Calculated properties

Q: What does r²SCAN give for SnGeO4 in Pnc2?
A: The softest optical mode frequency at q = 0 (negative if unstable) is 158.2 cm-1, the mean phonon thermal conductivity κ_ph at a temperature of 300 K is 11.86 W/(m K) and the mean κ_lat of the monoisotopic crystal at room temperature is 12.09 W/(m K).

Task: estimate the rev-vdW-DF2 result for Al3N2P in P3m1.
Answer: softest optical mode frequency at q = 0 (negative if unstable) 126.2 cm-1

Q: What does PBEsol give for Y2ZnPt3 intermetallic in R-3m (using the Y2ZnNi3 cell parameters)?
A: The softest optical mode frequency at q = 0 (negative if unstable) is 52.25 cm-1.

Q: What does SevenNet-l3i5+D3(BJ) (machine-learned potential) give for ordered Ba0.5Sr0.5CaGe in Pmn2_1?
A: The softest optical mode frequency at q = 0 (negative if unstable) is 50.69 cm-1.

Task: estimate the r²SCAN result for RbMgTlF4 in I4mm (+2.4% biaxial strain in the (001) plane, other dimensions held).
Answer: softest optical mode frequency at q = 0 (negative if unstable) 42.73 cm-1, relative permittivity ε_r (electronic contribution, averaged over directions) 2.549, n_∞ (orientational average) 1.597 and birefringence Δn (n_e − n_o) -0.050

Task: estimate the HISS+SOC result for BaHBrCl in Pm (P = 1 GPa).
Answer: softest optical mode frequency at q = 0 (negative if unstable) 49.92 cm-1

Q: What does PBEsol give for ordered TiZnIn0.5Ga0.5 in P-6m2?
A: The softest optical mode frequency at q = 0 (negative if unstable) is 16.40 cm-1.

Task: estimate the MACE-MPA-0 (machine-learned potential) result for ordered W0.5Mo0.5Pt in Pmm2.
Answer: softest optical mode frequency at q = 0 (negative if unstable) 81.26 cm-1

Task: estimate the PET-OMAD-S (machine-learned potential) result for rutile IrO2 (+1% axial strain in the [100] direction).
Answer: softest optical mode frequency at q = 0 (negative if unstable) 162.4 cm-1

Task: estimate the PBEsol result for CdNiC2O6 in R-3 (+1% biaxial strain in the (0001) plane).
Answer: softest optical mode frequency at q = 0 (negative if unstable) 137.3 cm-1

Q: What does LDA give for Br3F in Cmc2_1 (P = 4 GPa)?
A: The softest optical mode frequency at q = 0 (negative if unstable) is 25.40 cm-1.

Task: estimate the PET-OMAD-S (machine-learned potential) result for BaScAuTe3 (barium scandium gold telluride) in P2_1/m.
Answer: softest optical mode frequency at q = 0 (negative if unstable) 30.01 cm-1

Q: What does HSE06 give for Pb2CdS3 (lead cadmium sulfide) in Immm?
A: The softest optical mode frequency at q = 0 (negative if unstable) is -52.99 cm-1.

Task: estimate the PET-MAD-S 1.6 (machine-learned potential) result for Na2Li2BaP2 (sodium lithium barium phosphide) in R-3m.
Answer: softest optical mode frequency at q = 0 (negative if unstable) 82.57 cm-1, mean phonon thermal conductivity κ_ph at a temperature of 300 K 2.193 W/(m K), κ_ph(300 K) perpendicular to the c axis 2.582 W/(m K), c-axis phonon thermal conductivity κ_ph at room temperature 1.415 W/(m K) and mean κ_lat of the monoisotopic crystal at room temperature 2.199 W/(m K)

Task: estimate the rigid-ion Morse (force field) result for Zr3SnO8 (zirconium tin oxide) in P-43m.
Answer: softest optical mode frequency at q = 0 (negative if unstable) 104.4 cm-1

Q: What does HSE06+D3(BJ) give for ordered In0.375Ga0.625Se0.625S0.375 in P3m1?
A: The softest optical mode frequency at q = 0 (negative if unstable) is 15.62 cm-1.

Task: estimate the r²SCAN result for Zr2CoSi2 in C2/m (-3% uniaxial strain along [100]).
Answer: softest optical mode frequency at q = 0 (negative if unstable) 110.9 cm-1

Task: estimate the PET-OMat-S+D3(BJ) (machine-learned potential) result for NbAs2 (niobium arsenide) in C2/m.
Answer: softest optical mode frequency at q = 0 (negative if unstable) 127.2 cm-1

Task: estimate the PET-OMat-S (machine-learned potential) result for Re5Ni in P4/mmm.
Answer: softest optical mode frequency at q = 0 (negative if unstable) 74.60 cm-1

Task: estimate the r²SCAN result for SrAg2GaGe in Imm2.
Answer: softest optical mode frequency at q = 0 (negative if unstable) 46.97 cm-1

Task: estimate the EAM (force field) result for Ta3Ni2 intermetallic in I4/mmm.
Answer: softest optical mode frequency at q = 0 (negative if unstable) 84.09 cm-1

Task: estimate the optB88-vdW result for Sn2Se (tin selenide) in P6_3/mmc.
Answer: softest optical mode frequency at q = 0 (negative if unstable) -90.42 cm-1

Task: estimate the rVV10 result for C2INO in P-1.
Answer: softest optical mode frequency at q = 0 (negative if unstable) 34.30 cm-1

Q: What does PET-MAD-S 1.6 (machine-learned potential) give for SrIrCuZn intermetallic in R3m (-1.5% axial strain in the [1-100] direction)?
A: The softest optical mode frequency at q = 0 (negative if unstable) is 64.92 cm-1.

Task: estimate the HSE06 result for ZrNbIn in I4mm.
Answer: softest optical mode frequency at q = 0 (negative if unstable) 159.5 cm-1

Q: What does r²SCAN give for Mg3ZnGe2O8 in P-3m1?
A: The softest optical mode frequency at q = 0 (negative if unstable) is 121.4 cm-1, the mean phonon thermal conductivity κ_ph at a temperature of 300 K is 4.017 W/(m K), the κ_ph(300 K) perpendicular to the c axis is 3.092 W/(m K), the c-axis phonon thermal conductivity κ_ph at room temperature is 5.865 W/(m K) and the mean κ_lat of the monoisotopic crystal at room temperature is 4.104 W/(m K).

Task: estimate the HSE06 result for Cs2GeClBr5 in I4mm.
Answer: softest optical mode frequency at q = 0 (negative if unstable) 30.52 cm-1

Task: estimate the r²SCAN result for K2NaH2F in Cm (+2.4% biaxial strain in the (001) plane, other dimensions held).
Answer: softest optical mode frequency at q = 0 (negative if unstable) -131.3 cm-1, relative permittivity ε_r (electronic contribution, averaged over directions) 2.402 and n_∞ (orientational average) 1.550

Task: estimate the MACE-MPA-0+D3(BJ) (machine-learned potential) result for ordered Bi2Te2Se0.5S0.5 in P2/m.
Answer: softest optical mode frequency at q = 0 (negative if unstable) 43.52 cm-1

Task: estimate the PBEsol result for InGaAl2Sb4 in Amm2.
Answer: softest optical mode frequency at q = 0 (negative if unstable) 32.56 cm-1, mean phonon thermal conductivity κ_ph at a temperature of 300 K 14.67 W/(m K) and mean κ_lat of the monoisotopic crystal at room temperature 14.80 W/(m K)

Task: estimate the PBEsol result for ordered In0.5Al0.5Sb0.125As0.875 in R3m.
Answer: softest optical mode frequency at q = 0 (negative if unstable) 23.59 cm-1

Task: estimate the PBEsol result for PtIrAl2 intermetallic in Fm-3m.
Answer: softest optical mode frequency at q = 0 (negative if unstable) 105.9 cm-1